DFT results

According to HSE06, a defect pair of an oxygen vacancy and a potassium atom occupying a tin lattice site (V_O–K_Sn) in alpha-stannous oxide (remark: shallow levels aren't counted) has a q (only stable state) of 1 e.